Calculated properties

r2SCAN gives tetragonal LiCoMnO4 (No. 91) a density ρ of 4.76 g/cm^3, an E_compound − E_competing phases of -39 meV atom⁻¹ and an E_coh per atom of 4.91 eV/atom.